Simulation summary

r²SCAN gives La3Ni4 [Cmcm] an unscreened Drude ħω_p of 2.41 eV, a lowest principal unscreened plasma frequency of 2.07 eV, a lowest plasmon energy of 12.27 eV, a solar energy absorption of an opaque layer of 42 %, a luminous transmittance of a 10 nm thick film of 19 % and a bandwidth of hyperbolic dispersion of 0.00 eV.
r2SCAN+rVV10 gives a film of body-centered tetragonal indium(101) on aragonite-type neodymium orthoborate (011), fit 3 a shortest interatomic distance across the interface of 2.40 angstrom and an interfacial dipole energy of 1.86 eV.
HLE17 predicts that the neutral Ge vacancy (VGe) in LaIr₂GeSi [I4mm] (25-atom host supercell) has a DOS near EF (about ±0.4 eV) of 0.858 states/eV per atom.
r2SCAN+rVV10 with HSE06 band edges predicts that the Ga self-interstitial (Gaᵢ) in YGaS₃ [Ama2] (remark: further charges may be stable) has a free-to-bound emission linewidth at 300 K (electron capture in charge state +3) of 0.51 eV.
r2SCAN+rVV10 predicts that InNbTe3 [Pc] has a theoretical lowest direct bandgap of 0.42 eV.
HSE gives a Li-on-Sr substitution (LiSr) in Sr₂Ti₃O₈ [C2/m] a (+1/+2) thermodynamic transition level above the valence band edge of 0.88 eV, a (+1/+2) thermodynamic transition level below the conduction band edge of 3.61 eV, a (-1/+1) thermodynamic transition level above the valence band edge of 1.35 eV and a (-1/+1) thermodynamic transition level below the conduction band edge of 3.15 eV.
r2SCAN with HSE06 band edges predicts that interstitial H in YPS4 [I41/acd] has a (-1/+1) thermodynamic transition level above the valence band edge of 2.18 eV and a (-1/+1) thermodynamic transition level below the conduction band edge of 1.03 eV.
HSE06 + spin-orbit coupling gives Ag2CdSiTe4 [I-42m] an intrinsic Seebeck coefficient at 600 K with DOS scattering of -753 μV/K and an intrinsic Seebeck coefficient at 900 K with DOS scattering of -504 μV/K.
GGA-PBEsol gives In₃AlN₄ [R3m] a volume per atom of 14.2 A^3/atom.
r²SCAN predicts that Be₂GeSiAs₄ [I4̄] (temp. 600 K) has a lattice contribution to the thermal conductivity of 26 W m⁻¹ K⁻¹, a lattice contribution to thermal conductivity in the isotopically pure limit of 26 W m⁻¹ K⁻¹, a phonon thermal conductivity κph in grains of size 100 nm of 10 W m⁻¹ K⁻¹, a lattice heat diffusivity of 13 mm²/s, a volumetric specific heat at constant volume of 2.04 MJ/(m³ K) and a heat-capacity-weighted anharmonic phonon linewidth as a percentage of frequency of 0.83.
r²SCAN gives Ca₂PdZn₁₆ [R3m] an interband part of Im ε(ω) at a photon energy of 0.5 eV of 153, an interband part of Im ε(ω) at a photon energy of 0.75 eV of 81, an interband part of Im ε(ω) at a photon energy of 1 eV of 55, an interband part of Im ε(ω) at a photon energy of 1.25 eV of 35, an interband part of Im ε(ω) at a photon energy of 1.5 eV of 28 and an interband part of Im ε(ω) at a photon energy of 2 eV of 20.
BEEF-vdW predicts that Ga₅N₂As₂Sb [R3m] ((0001)-plane biaxial strain: +2%) has an elastic strain energy of 6.320 meV/atom and a ⟨σ∥⟩ (tension positive) of 2.471 GPa.
r2SCAN+rVV10 predicts that a film of trigonal tantalum hemicarbide (0001) on cubic strontium fluoride (111) (remark: this method failed a lab check: work of separation) has a W_sep of 0.74 J/m^2.
r²SCAN gives Ti₅Ta₂Mo₅ [C2/m] a N(EF) with SOC of 1.22 per eV per atom.
r²SCAN predicts that Eu₂(CN₂)Cl₂ [C2/m] has a Vzz at the N nucleus of 1.34 ×10²¹ V/m², a nitrogen electric field gradient (EFG) asymmetry parameter of 0.02, a magnitude of e²qQ/h at the N site of 0.664 MHz, a highest ν_NQR(N) of 0.502 MHz, a Vzz at the Cl nucleus of 1.02 ×10²¹ V/m² and a chlorine electric field gradient (EFG) asymmetry parameter of 0.16.
r2SCAN+rVV10 predicts that CoB [Pnma] has a net magnetic moment μ of 0.00 Bohr magnetons per atom.
rVV10 predicts that Sc₂GeSb₂Te₇ [P3̄m1] has a volume per atom of 32.0 A^3/atom.
r2SCAN+rVV10 predicts that amorphous Ti₀.₇₇Hf₀.₂₃O₂ (remark: a learned potential made the glass) has a ρ of 5.36 g/cm³.
r²SCAN predicts that SrPtF₆ [R3̄m] has a theoretical band gap Eg of 3.10 eV.
PET-OMAD-S (machine-learned potential) gives Sn₂Ge₅Te₇ [R3̄m] (uniaxially strained by +2% along [0001]) a volume per atom of 27.2 A^3/atom.
r²SCAN predicts that Nb₂Pd₃Se₈ [Pbam] has a frequency of the highest phonon mode of 290 cm⁻¹, a mean phonon frequency of 169 cm⁻¹, a Debye temperature from the mean lattice vibrational frequency of 323 K, a largest phonon band gap of 0 cm⁻¹, a zero-point energy (ZPE) of 31.3 meV/atom and a specific heat at constant volume at 298 K of 0.268 J g⁻¹ K⁻¹.
r2SCAN+U+rVV10 gives Tl₂CoBr₂F₂ [C2/m] an average volume of thallium atoms by Bader partitioning of 28.4 Å^3, an average volume of cobalt atoms by Bader partitioning of 10.8 Å^3, an average volume of bromine atoms by Bader partitioning of 32.8 Å^3 and an average volume of fluorine atoms by Bader partitioning of 13.7 Å^3.
r²SCAN gives a (101̄2)-oriented BiAlTeO₆ surface [P3̄1c] an E_surf of 0.93 J/m^2.
r2SCAN+rVV10 predicts that a film of monoclinic HZO(001) on bcc niobium(100) (remark: this method missed its lab check) has an out-of-plane static dielectric constant of the film of 19.9.
DD-RSH-CAM gives O on P's site in BeP2 [C2/c] (site 8f at 0.17 0.06 0.92) a (-1/0) thermodynamic transition level above the valence band edge of 0.95 eV and a (-1/0) thermodynamic transition level below the conduction band edge of 0.63 eV.
N12 predicts that a (110)-oriented RuWO₅ surface [Pmma] (6.7 Å thick film) (remark: doubtful: it includes the strain energy of another functional's geometry) has an E_surf of 1.54 J/m^2.
r2SCAN+D3(BJ) gives WSeTe [C2/m] an enthalpy of formation of -0.35 eV atom⁻¹.
r²SCAN gives MnPd₂Cu₅ [Pbam] a Mn 3d partial density of states at the Fermi level per eV per Mn atom of 0.20, a Pd 4d partial density of states at the Fermi level per eV per Pd atom of 0.13 and a Cu 3d partial density of states at the Fermi level per eV per Cu atom of 0.086.
r²SCAN gives Hf₆CuSn₂ [P6̄2m] a Vzz at the Cu nucleus of 2.93 ×10²¹ V/m², a copper electric field gradient (EFG) asymmetry parameter of 0.00, a magnitude of e²qQ/h at the Cu site of 15.6 MHz, a highest ν_NQR(Cu) of 7.80 MHz, a Vzz at the Sn nucleus of 8.83 ×10²¹ V/m² and a tin electric field gradient (EFG) asymmetry parameter of 0.00.
r2SCAN+rVV10 predicts that P63/mmc PtSb(10-10) on Pna21 CdP2(100) has a shortest interatomic distance across the interface of 2.57 angstrom and an interfacial dipole energy of 0.57 eV.
optB86b-vdW gives CaCuZn₂Se₄ [I4̄2m] (remark: doubtful: the average over energy may be far from the value at the Fermi level itself, and can even change the other way) a DOS near EF (about ±0.2 eV) of 0.965 states/eV per atom.
r2SCAN+rVV10 predicts that RuSe₂ [C2/m] has a nearest-neighbour bond length d(Ru–Se) of 2.35 angstrom.